Computed values

Q: What does BLYP give for Pb6S3Se2Te in P4/mmm?
A: The unit-cell volume is 380.0 Å³ and the number of formula units Z is 1.

Q: What does r2SCAN give for AuCuGa$_{2}$Te$_{4}$ in I$\bar{4}$2m?
A: The unit-cell volume (Z = 2) is 459.1 Å³.

Q: What does PBEsol give for Ta$_{2}$Ir$_{5}$RuGe$_{4}$ in I4/mmm?
A: The unit-cell volume is 347.3 Å³ and the number of formula units Z is 2.

Q: What does r²SCAN+U give for MgNi$_{2}$AsO$_{6}$ in P1?
A: The unit-cell volume is 95.70 Å³ and the number of formula units Z is 1.

Q: What does r²SCAN+rVV10 give for C$_{10}$H$_{8}$CuN$_{10}$ in P2$_{1}$/c?
A: The unit-cell volume (Z = 2) is 635.1 Å³.

Q: What does r²SCAN+U give for Rb$_{3}$FeO$_{3}$ in C2/m?
A: The unit-cell volume is 565.0 Å³ and the number of formula units Z is 4.

Q: What does PBE+D3(BJ) give for rutile TiO2 in P42/mnm?
A: The unit-cell volume (6 atoms) is 62.74 Å³.

Task: estimate the MACE-MPA-0 (machine-learned potential) result for TaNbSe$_{5}$ in I4mm.
Answer: unit-cell volume (Z = 2) 567.0 Å³ and volume per atom 40.50 Å³